DFT results

When tetragonal Bi$_2$In$_4$Ba (space group P4$_2$/mnm) is calculated with r2SCAN+rVV10, the formation energy is -0.31 eV per atom.
We ran LDA on orthorhombic Ni$_7$Co$_3$ (space group Amm2) (remark: doubtful: it includes the strain energy of another functional's geometry) and found that its formation energy is 0.01 eV per atom.
We ran LDA on cubic Ir$_2$TiGe (space group Fm$\bar{3}$m) (remark: doubtful: it includes the strain energy of another functional's geometry) and found that its formation energy is -0.40 eV per atom.
When tetragonal Ni$_2$CoPt$_{12}$ (space group I4/m) is calculated with PBEsol, the formation energy is -0.03 eV per atom.
We ran r2SCAN+rVV10 on LaCuTe2 (space group P21/c) and found that its formation energy is -1.18 eV per atom.
We ran r2SCAN on rhombohedral CuNi$_2$Co (space group R$\bar{3}$m) and found that its formation energy is 0.03 eV per atom.
When tetragonal CuNi$_5$Ti$_4$ (space group P4/mmm) is calculated with r2SCAN, the formation energy is -0.31 eV per atom.
We ran r2SCAN+rVV10 on monoclinic Lu$_2$CaTe$_4$ (space group P2/m) and found that its formation energy is -1.65 eV per atom.
When orthorhombic VReB$_2$ (space group Amm2) is calculated with HSE06, the formation energy is -0.67 eV per atom.
We ran r2SCAN on orthorhombic Ag$_2$CuY (space group Cmcm) and found that its formation energy is -0.24 eV per atom.
When orthorhombic ZrHfAs$_2$S$_2$ (space group Imm2) is calculated with PBEsol, the formation energy is -1.29 eV per atom.
We ran PET-OMat-S (machine-learned potential) on rhombohedral Al$_3$Sc$_2$BN$_6$ (space group R3) and found that its formation energy is -1.33 eV per atom.
When triclinic LiIBr₅ (space group P-1, triclinic) is calculated with r2SCAN+rVV10, the formation energy is -0.46 eV per atom.
When monoclinic ScCdMgN (space group P2/m) (1 + 1 superlattice) is calculated with r2SCAN, the formation energy is -0.06 eV per atom.
When monoclinic ZrAg$_2$F$_7$ (space group C2/c) is calculated with PBE0, the formation energy is -2.51 eV per atom.
We ran WC on cubic MgBa$_3$O (space group Pm$\bar{3}$m) (remark: doubtful: it includes the strain energy of another functional's geometry) and found that its formation energy is -1.04 eV per atom.
When triclinic Tc$_3$Cu$_2$Sr$_3$O$_{10}$ (space group P$\bar{1}$) is calculated with r2SCAN+U, the formation energy is -2.15 eV per atom.
We ran r2SCAN on monoclinic OsCo$_5$Ni$_{10}$Te$_{32}$ (space group C2/m) and found that its formation energy is -0.19 eV per atom.
We ran PBE on rock-salt NaH and found that its formation energy is -0.20 eV per atom. Experiment gives NaH (Fm-3m) a formation enthalpy of -56.9 kJ/mol (rock salt (B1), 298 K).
We ran r2SCAN on orthorhombic Ga$_4$InPt$_3$Gd$_2$ (space group Cmc2$_1$) and found that its formation energy is -0.95 eV per atom.
We ran PET-MAD-S 1.6 (machine-learned potential) on orthorhombic Sn$_5$C$_3$Si$_2$ (space group Imm2) and found that its formation energy is 0.95 eV per atom.
We ran SevenNet-l3i5 (machine-learned potential) on monoclinic Gd$_3$SbO$_3$ (space group C2/m) (remark: not the ground state) and found that its formation energy is -2.82 eV per atom.
When tetragonal Ba$_4$SbTe$_2$Br (space group I4/mmm) is calculated with SevenNet-l3i5 (machine-learned potential), the formation energy is -1.70 eV per atom.
When monoclinic AlInCa$_2$F$_8$ (space group P2/m) is calculated with r2SCAN, the formation energy is -3.61 eV per atom.